Simulation summary

compound; symmetry; theory; lowest optical phonon at the zone centre (negative if imaginary) [cm⁻¹]; mean lattice thermal conductivity at 300 K [W/(m K)]; mean lattice thermal conductivity at 300 K with a single isotope of each element [W/(m K)]
MgZnIn4O8; F-43m; DFT (r2SCAN); 83.14; 18.40; 18.51